Simulation summary

Task: estimate the PBEsol+DMFT result for Hf2CoMg (F-43m).
Answer: electronic heat capacity coefficient 21.612 mJ/(mol K²)

Task: estimate the PBEsol+DMFT result for Zr2Cr3Ir (R-3m).
Answer: electronic heat capacity coefficient 19.890 mJ/(mol K²)

Task: estimate the PBEsol+DMFT result for Ti6AlSnC2 (Fm-3m).
Answer: electronic heat capacity coefficient 19.03 mJ/(mol K²)

Q: What does PBEsol+DMFT give for the (11-20) facet of Ti3Cu4Al2 (P-3m1) (4.2 Å film)?
A: The electronic heat capacity coefficient is 43.308 mJ/(mol K²).